Calculated properties

Formula	Symmetry	Functional	Result
tetragonal NbWSi₄	P4/mmm	PET-OMAD-S (machine-learned potential)	shear modulus (Hill average) 135.5 GPa; Young's modulus (Hill average) 326.9 GPa; elastic constant C11 309.9 GPa; elastic constant C12 126.1 GPa; elastic constant C13 100.4 GPa; elastic constant C33 401.0 GPa
Al3GaO6	Cm	GGA-PBE	shear modulus (Hill average) 90.96 GPa; Young's modulus (Hill average) 232.9 GPa; energy of mixing from Ga2O3 and Al2O3 in the C2/m structure 13.89 meV/atom
cubic Al₄AsP₃	P4̄3m	DFT-LDA	shear modulus (Hill average) 45.89 GPa; Young's modulus (Hill average) 117.0 GPa; highest zone-centre vibration of the computed cell 430.4 cm⁻¹; energy of mixing from AlP and AlAs in the F-43m structure 5.044 meV/atom; Poisson's ratio (Hill average) 0.274; Vickers hardness (empirical estimate) 6.930 GPa
trigonal SiSn	P3̄m1	GFN1-xTB (tight binding)	shear modulus (Hill average) 15.59 GPa; Young's modulus (Hill average) 42.78 GPa; elastic constant C11 73.05 GPa; elastic constant C12 40.78 GPa; elastic constant C13 42.13 GPa; elastic constant C33 118.6 GPa